Computed values

1. Ba2O13Zr6 (space group C2/m): r2SCAN colour CIELAB (L*) 40, colour CIELAB (a*) 3, colour CIELAB (b*) -6, colour CIELAB (C*) 6
2. HfRu5Cu2 (space group Pma2): r2SCAN (remark: the magnetic order is undecided) net magnetic moment 0.01 μB/atom
3. BaCF2O3Zn (space group P63/m), Ba vacancy: r²SCAN with HSE06 band edges zero phonon line (electron capture at charge -1) 5.45 eV, relaxation energy (electron capture at charge -1) 1.24 eV, mean phonon energy (electron capture at charge -1) 71 meV, lower bound on the Huang Rhys factor (electron capture at charge -1) 17.4, classical barrier to nonradiative capture (electron capture at charge -1) 3.55 eV, emission peak if radiative (electron capture at charge -1) 4.20 eV
4. Br6InK2Ti (space group P-1): r²SCAN+U+rVV10 shifted to the HSE06 gap calculated onset above band gap 0.07 eV, onset of direct absorption at 10 per μm 2.50 eV, direct absorption at 589 nm 0.00 per μm, efficiency of an ideal solar cell 0.5 μm thick by direct absorption 13.9 %